| crystal | symmetry | case | functional | remark | result |
|---|---|---|---|---|---|
| Pd2Sr13 | P-1, #2 | - | DFT (r2SCAN) | - | minimum strontium–palladium bond distance d_min 3.01 Å; dNN(Sr–Sr) 4.24 Å |
| ZnNi3O7 | R-3 | - | r²SCAN+U | - | position of the strongest infrared absorption band 599 cm^-1; intensity of the strongest infrared line 2865 km/mol; total infrared absorption intensity 5489 km/mol; highest polar longitudinal optical phonon frequency 725 cm^-1 |
| C4H12F6N10Si | P-1 | - | r²SCAN+rVV10 | - | second-order elastic constant C45 -5.0 GPa; second-order elastic constant C46 -2.9 GPa; second-order elastic constant C56 11.3 GPa |
| GeSe4Ta2 | C2/m, #12 | - | BEEF-vdW | doubtful: it includes the strain energy of another functional's geometry | ΔEf -0.53 eV per atom |
| NiRu5 | P4/mmm, #123 | - | optB88-vdW | doubtful: it includes the strain energy of another functional's geometry | ΔEf 0.13 eV per atom |
| polar orthorhombic HfO2 | - | Hf-vacancy-assisted migration of Hf-site Si, q = -4 | hybrid DFT (HSE06) | - | E_mig along [1 0 0] 3.55 eV; energy of the highest-lying transition state in which the impurity atom moves 2.71 eV |
| BiI5K2O15 | Aem2, #39 | - | DFT (r2SCAN) | - | mh* along c 1.7 m0; mh* (∥ b) 2.7 m0; effective mass of holes in the a direction 7.0 m0 |
| BaLaGe | P4/nmm | - | DFT (r2SCAN) | - | minimum lanthanum–germanium bond distance d_min 3.21 Å; minimum barium–germanium bond distance d_min 3.45 Å |
| La2Ir4ZnSi3 | P-4m2 | 193Ir Mössbauer spectrum | DFT (r2SCAN) | - | average isomer shift relative to Ir metal 0.64 mm/s |
| NbS7SeW3 | P3m1, #156 | - | rev-vdW-DF2 | - | average volume per atom 18.5 Å3/atom |
| Im-3m Nb(100) on Pm-3m LaAlO3(100), fit 2 | - | - | r²SCAN+rVV10 | this method failed a lab check: work of separation | work of separation 2.21 J m⁻² |
| Ba2CaMg3 | P4/mmm, #123 | - | DFT (r2SCAN) | - | interband contribution to ε2 at 0.5 eV 67; interband contribution to ε2 at 0.75 eV 37; interband contribution to ε2 at 1 eV 15; interband contribution to ε2 at 1.25 eV 9.6; interband contribution to ε2 at 1.5 eV 11; interband contribution to ε2 at 2 eV 11 |